Calculated properties

Within HSE06, interstitial H in amorphous Si2N2O (mean over sites) (remark: this method failed its lab check in oxides; a learned potential made the glass) is found to have an E(0/-1) - E_VBM of 2.13 eV, an E_CBM - E(0/-1) of 2.55 eV, an E(+1/-1) - E_VBM of 2.72 eV and an E_CBM - E(+1/-1) of 1.96 eV.

Within HSE06, C on O's site in amorphous Sc2O3 (mean over sites) (remark: this method failed its lab check; a learned potential made the glass; often metastable) is found to have an E(0/-1) - E_VBM of 3.52 eV and an E_CBM - E(0/-1) of 1.97 eV.

W incorporated on the In sublattice in InGaZnO4 (space group P2/m) (alloy with ordered site occupancy) was studied in PBE0, where its E(+2/+1) - E_VBM equals 2.97 eV.

An O monovacancy in Sr3GeO5 (space group P4/ncc) (Wyckoff 4c, x = 0.25, y = 0.25, z = 0.29) was studied in HSE06 (remark: further charges may be stable), where its E(+2/+1) - E_VBM equals 2.88 eV, its E_CBM - E(+2/+1) equals 1.74 eV, its E(+1/0) - E_VBM equals 4.00 eV and its E_CBM - E(+1/0) equals 0.62 eV.

O incorporated on the S sublattice in SnS2 (space group R-3m) (Wyckoff 6c, x = 0, y = 0, z = 0.14) was studied in HSE06 (remark: further charges may be stable), where its E(+2/0) - E_VBM equals 0.04 eV and its E_CBM - E(+2/0) equals 2.22 eV.

Within HSE06, Mg vacancy in MgHg3S4 (space group P-43m) is found to have an E(+4/+2) - E_VBM of 0.71 eV, an E_CBM - E(+4/+2) of 0.66 eV, an E(+2/0) - E_VBM of 0.88 eV, an E_CBM - E(+2/0) of 0.48 eV, an E(0/-2) - E_VBM of 0.95 eV and an E_CBM - E(0/-2) of 0.41 eV.

Cl incorporated on the O sublattice in kotoite-type Mg3(BO3)2 (8h site at (0.2, 0.7, 0.36)) was studied in r²SCAN with HSE06 band edges, where its E(+1/-1) - E_VBM equals 5.06 eV and its E_CBM - E(+1/-1) equals 2.20 eV.

N incorporated on the O sublattice in V2O3(SeO3)2 (space group P21/c) (on the 4e position, fractional coordinates 0.06, 0.54, 0.84) was studied in HSE06 (remark: further charges may be stable), where its E(+3/+2) - E_VBM equals 0.38 eV, its E_CBM - E(+3/+2) equals 2.92 eV, its E(+2/+1) - E_VBM equals 1.66 eV, its E_CBM - E(+2/+1) equals 1.64 eV, its E(+1/-1) - E_VBM equals 2.02 eV and its E_CBM - E(+1/-1) equals 1.28 eV.

Within r²SCAN with HSE06 band edges, Fe on Ag's site in SrAgP (space group P63/mmc) is found to have an E(+1/0) - E_VBM of 0.11 eV and an E_CBM - E(+1/0) of 0.78 eV.

Sc incorporated on the Hf sublattice in HfS2 (space group P63/mmc) was studied in r²SCAN+rVV10 with HSE06 band edges (remark: further charges may be stable), where its E(0/-1) - E_VBM equals 0.21 eV and its E_CBM - E(0/-1) equals 1.67 eV.

Ag vacancy in CaLaAgTe3 (space group P21/m) was studied in DD-RSH-CAM, where its E(0/-1) - E_VBM equals 0.03 eV and its E_CBM - E(0/-1) equals 1.35 eV.

Within r²SCAN with HSE06 band edges, a Si monovacancy in MgSiAsP (space group I212121) (remark: further charges may be stable) is found to have an E(+2/+1) - E_VBM of 0.68 eV, an E_CBM - E(+2/+1) of 1.21 eV, an E(+1/0) - E_VBM of 0.73 eV, an E_CBM - E(+1/0) of 1.16 eV, an E(0/-2) - E_VBM of 1.79 eV and an E_CBM - E(0/-2) of 0.10 eV.

P on S's site in rock-salt BaS (space group Fm-3m) was studied in DD-RSH-CAM (remark: further charges may be stable), where its E(+3/0) - E_VBM equals 1.42 eV, its E_CBM - E(+3/0) equals 2.47 eV, its E(0/-1) - E_VBM equals 2.22 eV and its E_CBM - E(0/-1) equals 1.66 eV.

Within HSE06, interstitial Ti in ordered Hf0.75Ti0.25O2 (space group P-1) is found to have an E(+4/+3) - E_VBM of 2.05 eV, an E_CBM - E(+4/+3) of 2.61 eV, an E(+3/+2) - E_VBM of 2.99 eV and an E_CBM - E(+3/+2) of 1.67 eV.

Within r²SCAN with HSE06 band edges, antisite Li on the K sublattice in K2LiAlP2 (space group Ibam) is found to have an E(0/-1) - E_VBM of 2.50 eV and an E_CBM - E(0/-1) of 0.14 eV.

Within r2SCAN, the Y-Ta pair (Y_Hf–Ta_Hf) in ordered Hf0.5Zr0.5O2 (space group Pc) (alloy with ordered site occupancy) (remark: some electrons of Ta_Hf–Y_Hf(-4) may be the host's own) is found to have an E(-1/-4) - E_VBM of 4.42 eV.